Calculated properties

| compound | space group | method | remark | result |
|---|---|---|---|---|
| trigonal Ac2O3(0001)/trigonal CaMg2Sb2(0001) stack | - | r2SCAN+rVV10 | - | work per unit area to separate the interface into two free surfaces 1.00 J m⁻²; shortest interatomic distance across the interface 2.01 Å; interface dipole Δ -0.91 eV |
| Pa5PuN6 | No. 12 | r2SCAN | - | saturation magnetisation μ_0M_s 0.30 T; P(E_F) 8 % |
| CaWON2 | Pmc21 | r2SCAN | - | electric field gradient V_zz at O 2.59 ×10²¹ V/m²; asymmetry parameter of the electric field gradient at O 0.93; magnitude of the O quadrupole coupling constant 1.60 MHz; highest zero-field quadrupole resonance frequency of the O nuclei 0.428 MHz |
| amorphous Co51B25Cr16Al8 | - | r2SCAN | a learned potential made the glass | harmonic vibrational heat capacity per unit mass at 500 K 0.537 J/(g K); harmonic vibrational heat capacity per unit mass at 600 K 0.548 J/(g K) |